First-principles data

## CdCu3Sn2O8 (Imm2)
MACE-MPA-0 (machine-learned potential) results
volume of the unit cell: 356.6 Å³
number of atoms in the cell: 28
volume per atom: 12.74 Å³

## Ir<sub>2</sub>Cu<sub>5</sub> (R-3m)
r2SCAN results
volume of the unit cell (hexagonal axes): 264.9 Å³
number of atoms in the cell: 21

## Zn<sub>6</sub>P<sub>3</sub>I<sub>2</sub>Br (P31m)
LDA results
volume of the unit cell: 285.8 Å³
number of formula units Z: 1

## LiTlSn<sub>2</sub>Br<sub>6</sub> (R3)
r²SCAN+rVV10 results
volume of the unit cell (hexagonal axes, 30 atoms): 980.1 Å³
volume per atom: 32.67 Å³

## cubic perovskite europium titanate
r²SCANh results
volume of the unit cell (Z = 1): 58.90 Å³

## TiTaNbIr9 (P4mm)
PBE results
volume of the unit cell: 179.0 Å³
number of atoms in the cell: 12
volume per atom: 14.91 Å³

## CsSnH (Ama2)
AM05 results
volume of the unit cell: 408.6 Å³
number of atoms in the cell: 12

## Hg<sub>4</sub>ZnS<sub>5</sub> (R3m)
MACE-MPA-0 (machine-learned potential) results
volume of the unit cell (hexagonal axes): 771.0 Å³
number of formula units Z: 3
volume per atom: 25.70 Å³

## Fe<sub>4</sub>BeP (P-3m1)
r2SCAN results
volume of the unit cell: 65.34 Å³
number of formula units Z: 1

## YScPd<sub>2</sub> (Fm-3m)
r2SCAN results
volume of the unit cell (Z = 4): 314.9 Å³

## CdHgZn<sub>2</sub>Te<sub>4</sub> (Pm)
GAM results
volume of the unit cell: 281.5 Å³
number of formula units Z: 1

## Mg<sub>2</sub>ZrCu (Cmcm)
r2SCAN results
volume of the unit cell (Z = 4): 305.2 Å³

## Ni<sub>5</sub>SnTe<sub>2</sub> (I4/mmm)
r²SCAN+rVV10 results
volume of the unit cell (16 atoms): 269.0 Å³
volume per atom: 16.81 Å³

## VOF (P41212)
r²SCAN+U results
volume of the unit cell (Z = 4): 131.9 Å³

## LaCuTe<sub>2</sub> (Pmma)
PBEsol results
volume of the unit cell: 250.6 Å³
number of formula units Z: 2

## TaHf<sub>7</sub>N<sub>4</sub> (P3m1)
HSE06 results
volume of the unit cell (Z = 1): 182.4 Å³
volume per atom: 15.20 Å³